DFT results

* MnCaSrSe3 (space group Cmcm): HSE computed band-gap energy 2.77 eV
* AlFe14Mn (space group Cmmm), +1.5% [001] uniaxial strain: r²SCAN computed band-gap energy 0.00 eV
* C18H19NO2 (space group P-1): r2SCAN+rVV10 computed band-gap energy 3.38 eV
* PdGe (space group R-3m): HSE computed band-gap energy 0.00 eV
* Al2InNAs2 (space group P3m1): r2SCANh (remark: doubtful: the k-mesh, or the interpolation on it, may be too coarse) computed band-gap energy 0.20 eV
* AlBaLiAs2 (space group C2/m): HSE computed band-gap energy 1.28 eV
* In2Ir3NiCo (space group Pm): r²SCAN computed band-gap energy 0.00 eV
* TiHfTe4 (space group P2/m): HSE computed band-gap energy 0.00 eV